Simulation summary

According to hybrid DFT (HSE06), Be2CdZn2S5 in R3m has a calculated min. direct gap of 3.223 eV and a reciprocal of the direction-averaged inverse hole effective mass of 0.695 m_e.
At the DFT (r2SCAN) level, rutile WO2 in P42/mnm (+0.5% biaxial strain in the (100) plane) shows a c-axis length of 2.686 Å, a ρ$_{calc}$ of 10.83 g/cm^3, a mean distance to the closest neighbouring atom of 1.967 Å, a shortest center-to-vertex distance in the W coordination polyhedron of 1.967 Å, a maximum first-shell bond length around tungsten of 2.047 Å and an ε$_⊥$ (normal to the (100) plane) of -0.560 %. Experiment gives unstrained WO2 (monoclinic, P21/c) a density of 10.82 g/cm³ (X-ray density).
According to strained cells' stresses (r2SCAN+rVV10), AlGaTl$_2$Te$_4$ in I$\bar{4}$2m (temperature: 600, bands: hse06, carriers: electrons, doping: 19) has a longitudinal modulus C$_L$ as entered in AMSET of 52 GPa.
At the v2-sregTM level, Bi$_3$Pd$_2$Sr$_2$ in C2/m shows a density of states N(E) averaged over approximately E$_F$ ± 0.2 eV of 0.505 states/eV per atom.
At the r2SCAN + spin-orbit coupling level, n-type conduction in CuLiO in I4/mmm shows a maximum power factor per unit relaxation time (PF/τ) for Seebeck magnitudes ≥ 100 μV/K at 600 K of 18 ×10¹⁰ W/(m K² s).
At the DFT (r2SCAN) level, Ga$_2$Ir$_3$Fe$_3$ in Pmmm shows an EFG V$_{zz}$ (Ga) of -2.93 ×10²¹ V/m², an asymmetry parameter η of the Ga EFG tensor of 0.69, an abs(C$_Q$) for Ga of 12.1 MHz and a highest NQR transition frequency for Ga of 6.53 MHz.
According to DFT (r2SCAN), La4MnOSe6 in P63mc has an α$_a$ (300 K) of 15.3 ppm/°C, a thermal expansion coefficient along the b axis at room temperature of 15.3 ppm/°C and a c-axis CTE at room temperature of 11.7 ppm/°C.
At the DFT (PBEsol) level, Ca2NiPd in Fm-3m shows a lowest zone-center optical phonon frequency (negative if imaginary) of 80.65 cm^-1.
According to GW (G0W0 from r2SCAN), Ga$_8$TeSe$_4$S$_3$ in P3m1 (-2.4% (0001) biaxial strain, out-of-plane dimension fixed) has a calculated bandgap energy of 1.03 eV.
At the DFT (r2SCAN) level, Ir$_3$WY$_2$ in P6$_3$/mmc shows an absorption cross section per particle volume (C$_{abs}$/V) for a small sphere immersed in water, 400 to 700 nm of 11 μm²/μm³ and an absorption cross section per particle volume (C$_{abs}$/V) for a small sphere immersed in water, 700 to 1350 nm of 4.3 μm²/μm³.
At the PET-OMAD-S (machine-learned potential) level, TaLi$_3$Se$_3$S in Cm (remark: without LO-TO splitting) shows a maximum zone-center phonon frequency (no LO-TO splitting) of 404 cm^-1.
According to r2SCAN+rVV10 with HSE06 band edges, P63/mmc Zr2N2S(10-10) on P63mc CdSe(10-10) has a hole barrier from Zr$_2$N$_2$S into CdSe of 0.71 eV and an electron barrier from CdSe into Zr$_2$N$_2$S of 0.68 eV.
According to r2SCAN with HSE06 band edges, interstitial Mg in Mg2ZnN2 in I4/mmm (remark: further charges may be stable) has a transition level ε(2+/+) measured from the VBM of 1.18 eV, a transition level ε(2+/+) measured down from the CBM of 0.15 eV and a transition level ε(+/0) measured down from the CBM of 0.04 eV.
At the DFT (r2SCAN) level, Ta$_2$Si in Pnma shows a shortest Ta–Si distance of 2.54 Å.
At the TPSS level, CrVC in P3m1 shows a density of states N(E) averaged over approximately E$_F$ ± 0.2 eV of 0.553 states/eV per atom and an average v$_F$ of 3.560 10⁵ m/s.
At the DFT (r2SCAN) level, SrCaAu in Pnma shows a shortest Ca–Au distance of 3.09 Å and a shortest Sr–Au distance of 3.43 Å.